Computed values

* AlGaPd<sub>4</sub>Sc<sub>2</sub> [P4/mmm]: DFT (r2SCAN) field gradient Vzz (Pd) 0.02 ×10²¹ V/m², field gradient Vzz (Ga) 0.14 ×10²¹ V/m², field gradient's asymmetry (Ga) 0.00, quadrupole coupling size (Ga) 0.567 MHz, highest NQR line (Ga) 0.284 MHz, field gradient Vzz (Al) -0.03 ×10²¹ V/m²
* C<sub>35</sub>H<sub>30</sub>BrFN<sub>4</sub>O<sub>4</sub> [P1]: r2SCAN+rVV10 field gradient Vzz (Br) 73.4 ×10²¹ V/m², field gradient's asymmetry (Br) 0.05, quadrupole coupling size (Br) 548 MHz, highest NQR line (Br) 274 MHz, field gradient Vzz (F) 29.6 ×10²¹ V/m², field gradient's asymmetry (F) 0.01
* Ag3Mg2RuO6 [C2/m]: DFT (r2SCAN) field gradient Vzz (Mg) 0.57 ×10²¹ V/m², field gradient's asymmetry (Mg) 0.59, quadrupole coupling size (Mg) 2.76 MHz, highest NQR line (Mg) 0.782 MHz, field gradient Vzz (Ru) 3.03 ×10²¹ V/m², field gradient's asymmetry (Ru) 0.65
* Al<sub>2</sub>MgPd<sub>2</sub>Ti [P-3m1]: DFT (r2SCAN) field gradient Vzz (Mg) -1.40 ×10²¹ V/m², field gradient's asymmetry (Mg) 0.01, quadrupole coupling size (Mg) 6.72 MHz, highest NQR line (Mg) 2.02 MHz, field gradient Vzz (Ti) -2.15 ×10²¹ V/m², field gradient's asymmetry (Ti) 0.07
* Br<sub>9</sub>Cd<sub>2</sub>MgRb<sub>3</sub> [P-3m1]: r2SCAN+rVV10 field gradient Vzz (Mg) 0.034 ×10²¹ V/m², field gradient's asymmetry (Mg) 0.00, quadrupole coupling size (Mg) 0.165 MHz, highest NQR line (Mg) 0.050 MHz, field gradient Vzz (Cd) -0.11 ×10²¹ V/m², field gradient's asymmetry (Cd) 0.00
* Ba<sub>3</sub>Te<sub>2</sub> [R-3m]: r2SCAN+rVV10 field gradient Vzz (Te) 1.33 ×10²¹ V/m², field gradient's asymmetry (Te) 0.00
* Br<sub>6</sub>MgPbSn [P4<sub>2</sub>nm]: r2SCAN+rVV10 field gradient Vzz (Sn) -2.25 ×10²¹ V/m², field gradient's asymmetry (Sn) 0.53
* C<sub>16</sub>H<sub>22</sub>N<sub>2</sub>O<sub>4</sub>S [P1]: r2SCAN+rVV10 field gradient Vzz (S) 15.2 ×10²¹ V/m², field gradient's asymmetry (S) 0.41, quadrupole coupling size (S) 25.5 MHz, highest NQR line (S) 13.1 MHz
* YSbTe [P4/nmm]: r2SCAN+rVV10 field gradient Vzz (Sb) -42.5 ×10²¹ V/m², field gradient's asymmetry (Sb) 0.00, quadrupole coupling size (Sb) 558 MHz, highest NQR line (Sb) 167 MHz, field gradient's asymmetry (Te) 0.00
* Pd<sub>8</sub>Ti<sub>2</sub>Zn [C2/m]: DFT (r2SCAN) field gradient Vzz (Ti) -0.91 ×10²¹ V/m², field gradient's asymmetry (Ti) 0.28, quadrupole coupling size (Ti) 5.44 MHz, highest NQR line (Ti) 1.16 MHz, field gradient Vzz (Zn) -2.61 ×10²¹ V/m², field gradient's asymmetry (Zn) 0.16
* BaLa2Mg2In2 [R-3m]: DFT (r2SCAN) field gradient Vzz (In) -1.17 ×10²¹ V/m², field gradient's asymmetry (In) 0.00, quadrupole coupling size (In) 21.9 MHz, highest NQR line (In) 3.65 MHz
* AgCTi<sub>3</sub> [Pm-3m]: DFT (r2SCAN) field gradient Vzz (Ti) -11.6 ×10²¹ V/m², field gradient's asymmetry (Ti) 0.00, quadrupole coupling size (Ti) 69.3 MHz, highest NQR line (Ti) 14.8 MHz, field gradient Vzz (Ag) 0.00 ×10²¹ V/m², field gradient Vzz (C) 0.00 ×10²¹ V/m²
* S<sub>4</sub>SrTlV [P2<sub>1</sub>/m]: r2SCAN+rVV10 field gradient Vzz (V) -1.42 ×10²¹ V/m², field gradient's asymmetry (V) 0.61, quadrupole coupling size (V) 1.79 MHz, highest NQR line (V) 0.368 MHz
* MgO<sub>6</sub>PtSb [P-31c]: DFT (r2SCAN) field gradient Vzz (Mg) 0.11 ×10²¹ V/m², field gradient's asymmetry (Mg) 0.04, quadrupole coupling size (Mg) 0.506 MHz, highest NQR line (Mg) 0.152 MHz, field gradient Vzz (Sb) 7.53 ×10²¹ V/m², field gradient's asymmetry (Sb) 0.00
* Au<sub>8</sub>Cu<sub>2</sub>Mg [C2/m]: DFT (r2SCAN) field gradient Vzz (Mg) -0.53 ×10²¹ V/m², field gradient's asymmetry (Mg) 0.36, quadrupole coupling size (Mg) 2.55 MHz, highest NQR line (Mg) 0.747 MHz, field gradient Vzz (Cu) -0.73 ×10²¹ V/m², field gradient's asymmetry (Cu) 0.01
* O<sub>6</sub>ScTaTi [P4<sub>2</sub>nm]: DFT (r2SCAN) field gradient Vzz (Sc) 2.22 ×10²¹ V/m², field gradient's asymmetry (Sc) 0.05, quadrupole coupling size (Sc) 11.8 MHz, highest NQR line (Sc) 2.53 MHz, field gradient Vzz (Ti) -1.84 ×10²¹ V/m², field gradient's asymmetry (Ti) 0.00
* AgCuNi2F8 [Cmmm]: r2SCAN+U field gradient Vzz (Ag) 26.8 ×10²¹ V/m², field gradient's asymmetry (Ag) 0.23, field gradient Vzz (Cu) -30.4 ×10²¹ V/m², field gradient's asymmetry (Cu) 0.01, quadrupole coupling size (Cu) 162 MHz, highest NQR line (Cu) 80.8 MHz
* Co3PdGa4 [Pmmm]: DFT (r2SCAN) field gradient Vzz (Pd) 1.17 ×10²¹ V/m², field gradient's asymmetry (Pd) 0.06, quadrupole coupling size (Pd) 18.7 MHz, highest NQR line (Pd) 5.62 MHz
* BRh<sub>3</sub> [Imm2]: DFT (r2SCAN) field gradient Vzz (B) -0.29 ×10²¹ V/m², field gradient's asymmetry (B) 0.09, quadrupole coupling size (B) 0.287 MHz, highest NQR line (B) 0.144 MHz
* MoRu<sub>3</sub> [Pmmn]: DFT (r2SCAN) field gradient Vzz (Mo) -2.37 ×10²¹ V/m², field gradient's asymmetry (Mo) 0.81, quadrupole coupling size (Mo) 1.26 MHz, highest NQR line (Mo) 0.345 MHz
* Au<sub>3</sub>SnY<sub>2</sub> [Pmm2]: DFT (r2SCAN) field gradient Vzz (Sn) 16.6 ×10²¹ V/m², field gradient's asymmetry (Sn) 0.29
* CuNi<sub>4</sub>Sc<sub>5</sub> [P4/mmm]: DFT (r2SCAN) field gradient Vzz (Cu) 0.46 ×10²¹ V/m², field gradient's asymmetry (Cu) 0.00, quadrupole coupling size (Cu) 2.44 MHz, highest NQR line (Cu) 1.22 MHz
* Ba<sub>3</sub>LiO<sub>6</sub>Tc [C2/c]: DFT (r2SCAN) field gradient Vzz (Li) -0.187 ×10²¹ V/m², field gradient's asymmetry (Li) 0.17, quadrupole coupling size (Li) 0.181 MHz, highest NQR line (Li) 0.091 MHz, field gradient Vzz (Tc) -8.90 ×10²¹ V/m², field gradient's asymmetry (Tc) 0.27
* BiSnBS4 [P21]: r2SCAN+rVV10 field gradient Vzz (B) 2.69 ×10²¹ V/m², field gradient's asymmetry (B) 0.03, quadrupole coupling size (B) 2.64 MHz, highest NQR line (B) 1.32 MHz